Simulation summary

Crystal, Space group, Case, Method, Result
Na2Ba2UO2S4, P-1, at 300 K, DFT-r2SCAN, median mean free path (MFP) of heat-conducting phonons 11 nm; median vg (heat carriers) 2.2 km s⁻¹; thermal-conductivity-weighted median phonon lifetime 4.8 ps
Nb2TiC, C2/m, -, DFT-r2SCAN, volume 15.2 Å³ per atom